Simulation summary

We ran r2SCAN with HSE06 band edges on a P substitutional on S (P_S) in ullmannite-type BiIrS and found that its number of unpaired electrons in the 0 charge state is 1 and its number of unpaired electrons in the -1 charge state is 0.00.
When a Ti substitutional on Y (Ti_Y) in beta-yttrium fluoride is calculated with r2SCAN with HSE06 band edges (remark: further charges may be stable), the ZPL (e⁻ capture at q = +1) is 5.62 eV, the structural relaxation energy after a defect of charge +1 captures an electron is 1.77 eV, the ⟨ħω⟩ (e⁻ capture, initial q = +1) is 56 meV, the Huang–Rhys factor (lower bound) for electron capture in the +1 charge state is 31.7, the classical barrier height E_b for radiationless electron capture at defect charge +1 is 2.09 eV and the vertical emission energy for radiative electron capture by the +1 state is 3.85 eV.
When trigonal RbMoTeO6 (space group P312, trigonal) (under uniaxial strain of -0.5% in the [0001] direction) is calculated with PET-OMat-S (machine-learned potential), the volume per atom is 17.5 Å^3/atom.
When monoclinic Bi3CuO6 (space group P2/m, monoclinic) is calculated with DFT (r2SCAN), the 11 component of the elastic stiffness tensor in Voigt notation is 109 GPa, the 12 component of the elastic stiffness tensor in Voigt notation is 71.6 GPa, the 13 component of the elastic stiffness tensor in Voigt notation is 64.6 GPa, the 22 component of the elastic stiffness tensor in Voigt notation is 246 GPa, the 23 component of the elastic stiffness tensor in Voigt notation is 45.8 GPa and the 33 component of the elastic stiffness tensor in Voigt notation is 175 GPa.
When n-type conduction in orthorhombic TiGeO4 (space group Cmmm, orthorhombic) is calculated with HSE06+SOC, the thermopower S with 1e+18 carriers/cm³ at 600 K is -535 μV/K, the thermopower S with 1e+19 carriers/cm³ at 600 K is -339 μV/K, the thermopower S with 1e+20 carriers/cm³ at 600 K is -160 μV/K and the thermopower S with 1e+21 carriers/cm³ at 600 K is -63 μV/K.
We ran DFT (r2SCAN) on tetragonal RuCu4Au4 (space group I4/mmm, tetragonal) and found that its magnetic moment is 0.17 μB per atom.
We ran DFT (r2SCAN) on calcite LuBO3 (space group R-3c) and found that its phonon cutoff frequency is 1376 1/cm, its ω_LO,max at Γ is 1376 1/cm, its centroid of the phonon DOS is 503 1/cm, its T_D derived from the average phonon frequency is 964 K, its largest phonon band gap is 277 1/cm and its zero-point energy (ZPE) is 93.5 meV per atom.
We ran HSEsol on tetragonal MgTaNi2 (space group P4/mmm, tetragonal) and found that its volume per atom is 14.5 Å^3/atom.